With r²SCAN, we obtain for SrNiPt (space group P63/mmc) a formation energy per atom of -0.5 eV per atom.

With r²SCAN, we obtain for In2Pd8Y (space group C2/m) an unscreened Drude ħω_p of 4.01 eV, a minimum unscreened plasma energy over polarizations of 3.69 eV, a plasmonic quality factor −ε1/ε2 at 633 nm of 0.26, an absorptance averaged over the solar spectrum in the opaque limit of 38 %, a light transmittance τv of a 10 nm layer of 27 % and a hyperbolic bandwidth of 0.00 eV.

With r2SCAN with HSE06 band edges, we obtain for a substitutional La impurity at the Ba site in WSrBa2O6 (space group R-3) (remark: further charges may be stable) a full width at half maximum of the emission band at 300 K for hole capture at charge 0 of 0.65 eV.

Calculations on Mg3RbCs2H9 (space group R-3m) with HSE06 yield a calculated minimum direct band gap of 4.46 eV and a calculated band-gap energy (incl. SOC) of 3.83 eV.

With r²SCAN, we obtain for CrGaMgS4 (space group Imma) a percent expansion of the a axis for 1% volume expansion of 0.35, a per cent change in b-axis length for a unit-cell volume change of 1 per cent of 0.35 and a % change in c per 1% change in cell volume of 0.30.

With r²SCAN, we obtain for the (100) surface of MgSeO3 (space group Pnma) (11.8 Å film) a surface energy γ of 0.7 J/m².

With r²SCAN, we obtain for Co4LaNaP4 (space group P4/mmm) a formation energy per atom of -0.8 eV per atom.

With HSE06, we obtain for ScBiBa2O5 (space group Cmc2_1) a calculated minimum direct band gap of 3.41 eV, a calculated band-gap energy (incl. SOC) of 2.79 eV and a calculated spin-orbit-corrected direct band-gap energy of 3.11 eV.

With r²SCAN, we obtain for NiTaSi (space group Pnma) an electronic density of states at the Fermi level N(EF) of 0.53 per eV per atom.

Calculations on ordered HgSe0.75Te0.25 (space group R3m) with SG4 yield a lowest zone-center optical phonon frequency (negative if imaginary) of 17.02 1/cm.

With MN12-SX, we obtain for CdPbF6 (space group R-3) a calculated lowest direct bandgap of 4.243 eV.

With GGA-PBEsol, we obtain for La3SbBi2 (space group P-3m1) a density of states N(E) averaged over approximately EF ± 0.2 eV of 0.156 states/eV per atom.

Calculations on MgZn4O5 (space group P3m1) with r²SCAN yield an ε∞ (r2SCAN) of 3.94.

With HSE06, we obtain for Al2AuNb (space group P4/mmm) ((100)-plane biaxial strain: +1%) a lowest zone-center optical phonon frequency (negative if imaginary) of 72.67 1/cm.

Calculations on BiSrO3 (space group R-3) with r²SCAN yield a strongest IR peak position of 447 1/cm, a highest infrared intensity among the vibrational modes of 1513 km/mol, a sum of infrared (IR) band intensities of 5125 km/mol and a largest ωLO among the polar modes of 557 1/cm.

Calculations on IrNa6O6 (space group R-3) with r²SCAN yield a magnitude of the spin contribution to the iridium magnetic moment in the presence of SOC of 1.15 Bohr magnetons and a magnitude of the spin contribution to the oxygen magnetic moment in the presence of SOC of 0.16 Bohr magnetons.